DFT results

CrTiCN in Cm by DFT-HSE06 => magnetic moment 0.00 μB per formula unit
ScLuN₂ in R3̄m by DFT-r2SCAN => magnetic moment 0.00 μB per formula unit
LiMnRhO4 in P4122 by DFT-HSE06 => magnetic moment 0.00 μB per formula unit
SnPbO₄ in I4̄ by DFT-r2SCAN => magnetic moment 0.00 μB per formula unit